{"compound": "BaMg2FeH8", "space_group": "P-3m1", "system": "at 300 K", "method": "DFT-r2SCAN", "cubic forces at classical thermal displacements percent of harmonic": 19}
{"compound": "P-3m1 Pr2O2Se(01-11) on C2/c BiVO4(11-1)", "method": "r²SCAN+rVV10 with HSE06 band edges", "remark": "4f levels left out", "valence offset (film less substrate) [eV]": 1.83, "conduction offset (film less substrate) [eV]": 1.69}
{"compound": "perovskite TcCaO3", "method": "DFT-r2SCAN", "shear modulus [GPa]": 91.4, "Young's modulus [GPa]": 236, "Poisson ratio": 0.29, "density [g/cm³]": 5.33, "hydrostatic bulk modulus [GPa]": 190, "universal anisotropy index": 0.40}
{"compound": "aluminum phosphide (110)/ruthenium monosilicide (110)", "method": "r²SCAN+rVV10 with HSE06 band edges", "valence offset (film less substrate) [eV]": -1.27, "conduction offset (film less substrate) [eV]": 0.30}
{"compound": "Bi2SrO6", "space_group": "P-31m, trigonal", "method": "GW (G₀W₀@r²SCAN)", "theoretical band gap [eV]": 3.1, "lab value": "optical gap = 2.0 eV (diffuse reflectance)"}
{"compound": "Cr2F7", "space_group": "Imma", "method": "r²SCAN+U", "nearest neighbours (Cr–F) [Å]": 1.74}
{"compound": "amorphous P12Ge11As9Se68", "method": "r²SCAN+rVV10", "remark": "a learned potential made the glass", "density [g/cm³]": 4.06}
{"compound": "Mg2Na3SbSe6", "space_group": "C2/m, monoclinic", "system": "121Sb Mössbauer spectrum", "method": "DFT-r2SCAN", "isomer shift against InSb (Sb) [mm/s]": 1.55, "quadrupole coupling (Sb) [mm/s]": 0.34, "field gradient Vzz (Sb) [×10²¹ V/m²]": -0.77, "field gradient's asymmetry (Sb)": 0.37}
{"compound": "Li2C2N8·2H2O", "space_group": "P-1", "method": "r²SCAN+rVV10", "mean Bader charge (Li) [e]": 0.90, "mean Bader charge (C) [e]": 1.06, "mean Bader charge (O) [e]": -1.34, "mean Bader charge (N) [e]": -0.47, "mean Bader charge (H) [e]": 0.63}
{"compound": "MgBa2F6", "space_group": "I4/mmm, tetragonal", "method": "PET-MAD-S 1.6 (machine-learned potential)", "bulk modulus [GPa]": 68}
{"compound": "ZnSiSb2", "space_group": "I-42d, tetragonal", "system": "(110) slab", "method": "r²SCAN+rVV10", "surface energy [J/m²]": 0.8}
{"compound": "La4Si2O7Se3", "space_group": "I41/amd, tetragonal", "system": "Se_O, 8e (0, 0.25, 0.14)", "method": "r²SCAN with HSE06 band edges", "zero phonon line (hole capture at charge -2) [eV]": 2.65, "relaxation energy (hole capture at charge -2) [eV]": 1.17, "mean phonon energy (hole capture at charge -2) [meV]": 58, "lower bound on the Huang Rhys factor (hole capture at charge -2)": 20.3, "classical barrier to nonradiative capture (hole capture at charge -2) [eV]": 0.46, "emission peak if radiative (hole capture at charge -2) [eV]": 1.48}